Formula  Space group  Theory  Remark  Result
AlMgLa₃BaO₈  Pmc2₁  HSE06 hybrid DFT  -  conventional cell volume 380.8 Å³; number of atoms in the cell 28
Ru₂YGdSi₄  Pm  r2SCAN meta-GGA  -  volume of the conventional unit cell (Z = 1) 141.9 Å³
CdNa₂Cl₄  Cmmm  r²SCAN+rVV10  -  unit cell volume 338.7 Å³; number of formula units Z 2
Bi₂S₃ (bismuth(III) sulfide)  R3̄m  PET-OMAD-S+D3(BJ) (machine-learned potential)  -  conventional cell volume (hexagonal axes) 361.2 Å³; number of formula units Z 3
VReFe4  F-43m  rMS-RPBEl  doubtful  volume of the unit cell (24 atoms) 283.3 Å³
SnGeSc₄Te₈  R3m  r2SCAN meta-GGA  -  volume of the conventional unit cell (hexagonal axes) 1399 Å³; number of formula units Z 3; volume per atom 33.31 Å³
Mg2Cd3S4Se  Imm2  r2SCAN meta-GGA  -  volume of the unit cell 498.7 Å³; number of atoms in the cell 20; volume per atom 24.93 Å³
Hf4CP  I41md  r²SCAN+rVV10  -  unit cell volume (24 atoms) 444.9 Å³
GaCoFe₃  Cm  r2SCAN meta-GGA  -  unit-cell volume (20 atoms) 239.2 Å³
GaIn₂P₂Sb  P3m1  PBE+D3(BJ)  -  conventional cell volume 325.3 Å³; number of atoms in the cell 12
Ni₃Co₄  I4/mmm  DFT (PBEsol)  -  unit-cell volume 145.1 Å³; number of atoms in the cell 14
Mo₂V  I4/mmm  DFT-LDA  -  cell volume V (Z = 2) 84.79 Å³
inverse spinel cobalt gallate  Imma  DFT-LDA  -  cell volume V 274.7 Å³; number of formula units Z 4; volume per atom 9.810 Å³
Os₅Ta₃B₂  P4/mbm  DFT (PBE)  -  unit cell volume (Z = 2) 274.8 Å³
bcc iron  -  r2SCAN meta-GGA  -  unit cell volume 23.48 Å³; number of atoms in the cell 2; volume per atom 11.74 Å³
AgCuPt₈  P4/m  EAM (force field)  -  unit cell volume (Z = 1) 146.0 Å³; volume per atom 14.60 Å³
RhTl₂NaF₆  Fm3̄m  r2SCAN meta-GGA  -  volume of the unit cell 610.4 Å³; number of formula units Z 4; volume per atom 15.26 Å³
CrAg₆O₅  Cmcm  PBE+U  -  unit cell volume (48 atoms) 663.8 Å³; volume per atom 13.83 Å³
Hf₂SrBaO₆  Cmmm  SevenNet-0 (machine-learned potential)  -  conventional cell volume 289.4 Å³; number of atoms in the cell 20
Pt₉Y₂La  R3̄m  r2SCAN meta-GGA  -  conventional cell volume (hexagonal axes, 36 atoms) 670.3 Å³; volume per atom 18.62 Å³
Sr2Zn7Ga  P-4m2  r2SCAN meta-GGA  -  unit cell volume 200.3 Å³; number of atoms in the cell 10
C15 Rh₂La  Fd3̄m  r²SCAN+D3  -  unit cell volume (Z = 8) 440.6 Å³
Ta₂Hf₂CN₃  P3̄m1  r²SCAN+D3(BJ)  -  conventional cell volume (8 atoms) 88.66 Å³
Cd₂Mg₂STe₃  Cm  r2SCAN meta-GGA  -  unit cell volume 504.9 Å³; number of atoms in the cell 16
Mo₂CuYO₈  P1̄  SOGGA  -  cell volume 149.1 Å³; number of formula units Z 1; volume per atom 12.43 Å³
PaAsTe  P4/nmm  SevenNet-l3i5 (machine-learned potential)  -  volume of the conventional unit cell (6 atoms) 153.7 Å³
Pt₂Nb₃Ta₃  R32  TM  -  cell volume (hexagonal axes) 409.6 Å³; number of formula units Z 3
ZrHf₂CN₂  P3m1  DFT (PBEsol)  -  cell volume 71.16 Å³; number of formula units Z 1; volume per atom 11.86 Å³
InAl₄P₂Sb₃  Imm2  r2SCAN meta-GGA  -  volume of the conventional unit cell (20 atoms) 531.5 Å³
MgIn₂Se₄ (magnesium indium selenide)  P4̄2m  PET-OMAD-S (machine-learned potential)  -  unit cell volume (Z = 1) 194.7 Å³
Sr₃(AsO₄)₂ (strontium orthoarsenate)  R3̄m  r²SCAN+rVV10  -  unit cell volume (hexagonal axes) 534.7 Å³; number of formula units Z 3
2H-cuprous aluminate  -  DFT (PBEsol)  -  unit cell volume (8 atoms) 79.42 Å³